Formula	Symmetry	Functional	Result
BaZnIn2Sn	Imm2	DFT-r2SCAN	avg. Bader vol. (Ba) 28.8 Å3; avg. Bader vol. (Zn) 20.9 Å3; avg. Bader vol. (In) 28.8 Å3; avg. Bader vol. (Sn) 31.5 Å3
Mg4Zn	I4/m	DFT-r2SCAN	avg. Bader vol. (Mg) 15.3 Å3; avg. Bader vol. (Zn) 41.1 Å3
BaPb3I8	R-3m	r²SCAN+rVV10	avg. Bader vol. (Ba) 28.2 Å3; avg. Bader vol. (Pb) 27.4 Å3; avg. Bader vol. (I) 52.1 Å3
CsLiLa2Te4	Cmcm	r²SCAN+rVV10	avg. Bader vol. (Cs) 39.1 Å3; avg. Bader vol. (Li) 3.9 Å3; avg. Bader vol. (La) 24.1 Å3; avg. Bader vol. (Te) 52.0 Å3
Y2IrPt3Si4	P-4m2	DFT-r2SCAN	avg. Bader vol. (Y) 14.6 Å3; avg. Bader vol. (Ir) 21.8 Å3; avg. Bader vol. (Pt) 24.2 Å3; avg. Bader vol. (Si) 11.3 Å3
La2AgAl3	P6_3/mmc	DFT-r2SCAN	avg. Bader vol. (La) 23.6 Å3; avg. Bader vol. (Ag) 25.5 Å3; avg. Bader vol. (Al) 20.5 Å3
K2Na3Pb	R-3m	DFT-r2SCAN	avg. Bader vol. (K) 30.2 Å3; avg. Bader vol. (Na) 23.2 Å3; avg. Bader vol. (Pb) 109.1 Å3
YGa5	Cmmm	DFT-r2SCAN	avg. Bader vol. (Y) 15.7 Å3; avg. Bader vol. (Ga) 19.4 Å3
NiSbBO5	C2/c	r²SCAN+U	avg. Bader vol. (Ni) 10.2 Å3; avg. Bader vol. (Sb) 8.6 Å3; avg. Bader vol. (B) 1.2 Å3; avg. Bader vol. (O) 12.0 Å3
Ru2NbIn	P4/mmm	DFT-r2SCAN	avg. Bader vol. (Ru) 18.2 Å3; avg. Bader vol. (Nb) 12.5 Å3; avg. Bader vol. (In) 15.6 Å3
VNi14As	P4/mmm	DFT-r2SCAN	avg. Bader vol. (V) 9.1 Å3; avg. Bader vol. (Ni) 10.7 Å3; avg. Bader vol. (As) 13.6 Å3
Pu2Ni4GaSi3	P-4m2	DFT-r2SCAN	avg. Bader vol. (Pu) 19.1 Å3; avg. Bader vol. (Ni) 13.9 Å3; avg. Bader vol. (Ga) 13.6 Å3; avg. Bader vol. (Si) 14.7 Å3